DFT results

[MACE-MPA-0 (machine-learned potential)] SrCu₂As₂ (space group #139): conventional cell volume (Z = 2) = 191.4 Å³
[r2SCAN+rVV10] Ca₃Al₂As₂Se₂ (space group #166): conventional cell volume (hexagonal axes) = 653.4 Å³, number of formula units Z = 3
[WC] BiSb₃O₂S₄ (space group #8): unit-cell volume (Z = 2) = 424.5 Å³, volume per atom = 21.22 Å³
[DFT-r2SCAN] TaMo₅ (space group #65): cell volume (Z = 2) = 191.6 Å³, volume per atom = 15.97 Å³
[vdW-DF-cx] Na₂Be₂PAs (space group #187): cell volume = 108.8 Å³, number of formula units Z = 1, volume per atom = 18.14 Å³
[PET-OMAD-S (machine-learned potential)] CaWSe₂O₂ (space group #80): unit cell volume (24 atoms) = 464.9 Å³
[DFT-PBEsol] Ti3AlC2 (space group P63/mmc): unit cell volume = 149.1 Å³, number of atoms in the cell = 12
[DFT (LDA)] CaAs (space group #225): unit cell volume (8 atoms) = 200.2 Å³, volume per atom = 25.03 Å³
[DFT-r2SCAN] BaCa(O₂)₂ (space group #12): unit cell volume = 171.6 Å³, number of formula units Z = 2, volume per atom = 14.30 Å³
[Stillinger-Weber (force field)] Cd₃SSe₂ (space group #36): volume of the conventional unit cell = 640.7 Å³, number of atoms in the cell = 24
[optB86b-vdW] MnFePd₆ (space group #123): volume of the conventional unit cell = 115.6 Å³, number of atoms in the cell = 8
[DFT-PBEsol] BaAgSi₃ (space group #107): cell volume V (10 atoms) = 202.1 Å³
[DFT-PBEsol] NiPt₅Rh₂ (space group #139): volume of the conventional unit cell (Z = 2) = 226.7 Å³
[DFT-PBE] Mg₂CuGe (space group #216): unit cell volume = 282.4 Å³, number of atoms in the cell = 16
[DFT-r2SCAN] Sc₄As₃Se (space group #65): cell volume (Z = 2) = 327.4 Å³
[DFT-PBE] Zr₅TiN₆ (space group #164): volume of the conventional unit cell (12 atoms) = 140.5 Å³
[MACE-MPA-0+D3(BJ) (machine-learned potential)] NbSeBr₂ (space group #5) (remark: doubtful: it relaxed to a cell whose proportions differ from the given one's by over 8%): unit cell volume (Z = 4) = 423.6 Å³, volume per atom = 26.48 Å³
[vdW-DF-cx] Rb₂Ni₃S₄ (space group #69): cell volume (Z = 4) = 755.9 Å³, volume per atom = 21.00 Å³
[DFT-HSE06] Ba₃In₂WO₉ (space group #164): unit cell volume = 215.7 Å³, number of formula units Z = 1, volume per atom = 14.38 Å³
[DFT-r2SCAN] CdZn4Se5 (space group I4/mmm): cell volume = 395.5 Å³, number of atoms in the cell = 20, volume per atom = 19.77 Å³
[MS2] Ag₃SeH (space group #221): unit-cell volume = 75.71 Å³, number of atoms in the cell = 5
[DFT-HSE06] MgZnCdHgSe4 (space group I-4): cell volume V = 430.2 Å³, number of formula units Z = 2
[HSE12s] CuAgHgSiS4 (space group I-4): cell volume (16 atoms) = 335.5 Å³, volume per atom = 20.97 Å³
[revTPSS] CeB₄ (space group #127): cell volume V (20 atoms) = 206.0 Å³
[DFT-r2SCAN] Co₂PtGeSi₂ (space group #123): volume of the unit cell (Z = 1) = 74.22 Å³
[DFT-HSE06] MnB (space group #63) (remark: doubtful): volume of the unit cell = 72.38 Å³, number of atoms in the cell = 8, volume per atom = 9.047 Å³
[r2SCAN+rVV10] Er₅Ge₃N (space group #193): unit cell volume = 371.7 Å³, number of atoms in the cell = 18, volume per atom = 20.65 Å³
[SevenNet-0 (machine-learned potential)] Cr7Ga (space group I4/mmm): volume of the conventional unit cell = 191.8 Å³, number of formula units Z = 2
[r2SCAN+rVV10] Rb₄DyHo₃Se₈ (space group #166): unit cell volume (hexagonal axes, Z = 3) = 1428 Å³
[DFT-PBEsol] Hf₄NbC₅ (space group #166): unit cell volume (hexagonal axes, 30 atoms) = 358.8 Å³
[r2SCAN+rVV10] Ca₃C₃I₂ (space group #63): cell volume = 705.6 Å³, number of atoms in the cell = 32
[DFT-PBEsol] CaMgLa4Se2S4 (space group Pm): unit cell volume (12 atoms) = 287.9 Å³, volume per atom = 24.00 Å³